[DFT (PBEsol)] Cu2CdSnS2Se2 [C2], +0.75% biaxial strain parallel to (001): lowest optical phonon at the zone centre (negative if imaginary) = 52.28 cm⁻¹